First-principles data

Co2PdZn8 in Immm by r²SCAN -> formation energy -0.09 eV per atom
BaOsO4Br in C2/m by r²SCAN+rVV10 -> formation energy -1.66 eV per atom
Na4Ga3Ge3O12I in P-43n by r²SCAN -> formation energy -1.96 eV per atom
Ba4CuAu3As4 in Imm2 by MACE-MPA-0 (machine-learned potential) -> formation energy -0.89 eV per atom